Compound; Space group; Method; Result
PbGe8C; R3m, #160; SCAN+rVV10; unit cell volume (hexagonal axes, 30 atoms) 656.7 Å³
PtSb2; Fm-3m; rev-vdW-DF2; unit cell volume (12 atoms) 298.2 Å³
MnGaAl2; I4/mmm, #139; PET-OMat-S (machine-learned potential); unit cell volume (Z = 2) 114.0 Å³
CsCl-type TmCd; Pm-3m; HSE06; unit cell volume (2 atoms) 50.26 Å³
HgZnSSe; Pm; PET-MAD-S 1.6 (machine-learned potential); "unit cell volume 194.2 Å³; number of formula units Z 2; volume per atom 24.28 Å³"
FeNi4; I4/m, #87; MACE-MPA-0 (machine-learned potential); "unit cell volume 111.2 Å³; number of atoms in the cell 10; volume per atom 11.12 Å³"
NaLi2AcP2; P-3m1; r2SCAN; "unit cell volume 121.6 Å³; number of atoms in the cell 6"
Y2ScAl5N8; P1; MACE-MPA-0 (machine-learned potential); "unit cell volume 185.5 Å³; number of formula units Z 1"
PdAu; Imma; PBEsol; "unit cell volume 254.4 Å³; number of formula units Z 8; volume per atom 15.90 Å³"
Mg2Hg4S2TeSe3; Cm, #8; PBEsol; "unit cell volume 662.8 Å³; number of formula units Z 2"
AgTl2AsTe2; I-4m2; HSE12s; "unit cell volume 402.1 Å³; number of formula units Z 2"
Nb3W; Pm-3n; r2SCAN+SOC; "unit cell volume (8 atoms) 142.1 Å³; volume per atom 17.76 Å³"
Sr2GaSi2; C2/m, #12; r2SCAN; unit cell volume (20 atoms) 512.4 Å³
Ti2Ni3Al; P4/mmm, #123; PBEsol; "unit cell volume (Z = 1) 76.07 Å³; volume per atom 12.68 Å³"
LiCu2O2; Pnma; r2SCAN; unit cell volume (20 atoms) 200.0 Å³
Rb2HfTeO6; Fm-3m; r2SCAN; "unit cell volume 532.8 Å³; number of atoms in the cell 40"
hafnium titanate; P-4m2, #115; PET-OMat-S (machine-learned potential); unit cell volume (6 atoms) 64.28 Å³
MgAgAs-type YAuPb; -; r2SCAN; "unit cell volume 313.9 Å³; number of formula units Z 4"
Ag6Zn6In; Immm, #71; r2SCAN; unit cell volume (26 atoms) 426.4 Å³
Pd5Cd; P4/mmm, #123; PET-OMat-S (machine-learned potential); "unit cell volume (6 atoms) 96.27 Å³; volume per atom 16.04 Å³"
LaBN2; P-6; r2SCAN; "unit cell volume 184.4 Å³; number of atoms in the cell 12; volume per atom 15.37 Å³"
CsBaBr3; Pnma, #62; r2SCAN; "unit cell volume 836.2 Å³; number of formula units Z 4"
InBN2; P3m1; PET-OMAD-S (machine-learned potential); "unit cell volume (Z = 1) 41.86 Å³; volume per atom 10.46 Å³"
CaCrBr6; R-3, #148; HSE12s; unit cell volume (hexagonal axes, Z = 3) 698.3 Å³